Calculations on IrO2F (space group Cc) with r2SCAN yield a plasmonic figure of merit −ε′/ε″ at 633 nm of 1.1, a solar-weighted absorptance of an optically thick sample of 53 %, a hyperbolic bandwidth of 0.58 eV and a ⟨ε2^inter⟩ (800–2500 nm) of 34.